First-principles data

[DFT (r2SCAN)] Pd5Ge(023) slab (space group C2/m), terminated by PdGe over 8 Pd: surface relaxation Δz of the outer Ge atoms (relative to the slab center, outward positive) = -0.33 Å, surface relaxation Δz of the outer Pd atoms (relative to the slab center, outward positive) = -0.11 Å
[DFT (r2SCAN)] CaTi5Ag (space group Cmc21) (remark: the magnetic order is undecided): magnetic moment per atom = 0.00 μB/atom
[Monte Carlo on r2SCAN's valleys] AlGeTe3 (space group P-31m), bands: r2scan, direction: fastest, kelvin: 300, field: 100, length: 50: electron vd,max = 0.443 10⁷ cm/s, E-field to attain 90% of max. electron velocity = 60 kV/cm, (v_peak − vd(2E_peak))/v_peak for electrons = 8 %, electron drift velocity at 100 kV/cm = 0.44 10⁷ cm/s, mean electron energy ⟨E⟩ (F = 100 kV/cm) = 0.125 eV, electron ⟨v⟩ over the first 50 nm travelled at F = 100 kV/cm = 0.47 10⁷ cm/s
[PET-OMAD-S (machine-learned potential)] Hf2NbMo3 (space group R-3m): atomic volume = 18.0 Å³ per atom